Calculated properties

HoCo3Ga2 (#191) by r²SCAN → cell volume V 263.2 Å³, number of formula units Z 3
GaBiS<sub>4</sub> (Cmmm) by SCAN+rVV10 → unit cell volume (Z = 2) 273.5 Å³, volume per atom 22.79 Å³
Sn<sub>3</sub>SeTe<sub>2</sub> (I4/mmm) by PBEsol → conventional cell volume (12 atoms) 354.6 Å³
4H-germanium (P6<sub>3</sub>/mmc) by PBE → unit cell volume (8 atoms) 193.2 Å³
Ca<sub>2</sub>Mn<sub>2</sub>SbAs<sub>3</sub> (Imm2) by r2SCAN+rVV10 → unit-cell volume 351.4 Å³, number of formula units Z 2
Sc<sub>4</sub>Ru<sub>4</sub>Ga (I4mm) by r²SCAN → volume of the unit cell 292.1 Å³, number of formula units Z 2
Ga<sub>3</sub>PAs<sub>2</sub> (P3m1) by PBEsol → unit cell volume (Z = 2) 261.2 Å³
Ba<sub>2</sub>ZrPbO<sub>6</sub> (P4/mmm) by PBEsol → volume of the conventional unit cell 151.9 Å³, number of formula units Z 1, volume per atom 15.19 Å³
Ba<sub>3</sub>Cu<sub>2</sub>As<sub>2</sub>F<sub>2</sub> (R-3m) by r²SCAN → unit cell volume (hexagonal axes, 27 atoms) 630.7 Å³
HfZr (P-6m2) by r²SCAN → volume of the conventional unit cell 45.72 Å³, number of formula units Z 1
Co<sub>6</sub>TiSi<sub>4</sub> (P-6m2) by r²SCAN → unit cell volume 125.2 Å³, number of formula units Z 1
B1 silver bromide by PBE → unit cell volume 199.0 Å³, number of formula units Z 4
In2Al2Te3S3 (Cm) by rVV10 → cell volume 573.1 Å³, number of atoms in the cell 20, volume per atom 28.65 Å³
KCrSb (P4/nmm) by r2SCAN+rVV10 → volume of the unit cell 177.2 Å³, number of formula units Z 2, volume per atom 29.53 Å³
LiPtO<sub>6</sub>Cl (P312) by PBEsol+U → unit cell volume 94.21 Å³, number of formula units Z 1
MgCd<sub>2</sub>ZnO<sub>4</sub> (Imma) by r²SCAN → conventional cell volume 360.3 Å³, number of atoms in the cell 32, volume per atom 11.26 Å³
beta-yttrium trialuminide by LDA → volume of the conventional unit cell (hexagonal axes) 664.8 Å³, number of formula units Z 9, volume per atom 18.47 Å³
LaY<sub>3</sub>O<sub>6</sub> (P3m1) by r2SCAN+rVV10 → conventional cell volume (Z = 1) 141.2 Å³
C<sub>9</sub>H<sub>10</sub>AgNO<sub>3</sub> (P2<sub>1</sub>) by r2SCAN+rVV10 → conventional cell volume (Z = 2) 451.7 Å³
CaSc2Se4 (P2/m) by r2SCAN+rVV10 → cell volume V 175.4 Å³, number of atoms in the cell 7
YWMnSi2 (I-4m2) by r²SCAN → cell volume V 170.4 Å³, number of atoms in the cell 10, volume per atom 17.04 Å³
BaMgSeTe (R3m) by PBE → cell volume (hexagonal axes, Z = 3) 379.7 Å³
FeCoPt<sub>2</sub>Ni<sub>4</sub> (P-4m2) by PBEsol → unit cell volume (16 atoms) 188.6 Å³
InBP<sub>2</sub> (R3m) by PBE+D3 → unit-cell volume (hexagonal axes, Z = 3) 219.3 Å³